HSE06 run on Zr3Sn (#194) finished: min. optical phonon freq. at Γ (imag. as negative) = 52.18 cm-1
HSE06 run on LaYBi2 (#166) finished: min. optical phonon freq. at Γ (imag. as negative) = 83.76 cm-1
PBEsol run on CaLa2Ru (#166) finished: min. optical phonon freq. at Γ (imag. as negative) = 38.86 cm-1
PET-MAD-S 1.6 (machine-learned potential) run on TiPb (#63) finished: min. optical phonon freq. at Γ (imag. as negative) = 69.92 cm-1
EAM (force field) run on CuAl4 (#166) finished: min. optical phonon freq. at Γ (imag. as negative) = 72.40 cm-1
HSE06 run on ScZrRuPt (#216), +2% isotropic strain within the (001) plane finished: min. optical phonon freq. at Γ (imag. as negative) = 108.2 cm-1
PET-OMat-S (machine-learned potential) run on LaCu2GeSi (#107) finished: min. optical phonon freq. at Γ (imag. as negative) = 68.09 cm-1
r²SCAN+rVV10 run on PtMnTe4 (P2/m) (remark: not the ground state) finished: min. optical phonon freq. at Γ (imag. as negative) = 69.35 cm-1